With HSE06+SOC, we obtain for CB electrons in monoclinic Ca2Zr3O8 [C2/m] an absolute Seebeck coefficient S(T = 900 K) at doping level N = 1e+18 cm⁻³ of -682 μV K⁻¹, an absolute Seebeck coefficient S(T = 900 K) at doping level N = 1e+19 cm⁻³ of -484 μV K⁻¹, an absolute Seebeck coefficient S(T = 900 K) at doping level N = 1e+20 cm⁻³ of -291 μV K⁻¹ and an absolute Seebeck coefficient S(T = 900 K) at doping level N = 1e+21 cm⁻³ of -126 μV K⁻¹.
With r2SCAN+rVV10, we obtain for monoclinic Tl2Sc2TeS6 [C2/m] a conduction-band density-of-states effective mass of 0.79 m₀, an effective conduction band density of states (300 K) of 1.8e+19 cm⁻³, an energy separation between the two lowest conduction bands of 0.58 eV, a hole mass of 0.83 m₀, a hole DOS mass mdh of 2.1 m₀ and a valence-band effective DOS at 300 K of 7.4e+19 cm⁻³.
Calculations on Sc3CoIn2 [P4/mmm] (-1.2% biaxial strain in the (110) plane) with DFT-r2SCAN yield an atomic volume of 19.8 Å³ per atom.
Calculations on triclinic C10H9CuN3O6PV [P-1] with r2SCAN+rVV10 yield a second-order elastic constant C44 of 11.7 GPa, a second-order elastic constant C55 of 8.9 GPa, a second-order elastic constant C66 of 6.3 GPa, a second-order elastic constant C14 of -2.5 GPa, a second-order elastic constant C15 of -3.3 GPa and a second-order elastic constant C16 of -1.8 GPa.